First-principles data

NbAgGa2 (P4/mmm, no. 123) was studied in SCAN, where its cell volume equals 63.73 Å³, its number of atoms in the cell equals 4 and its volume per atom equals 15.93 Å³.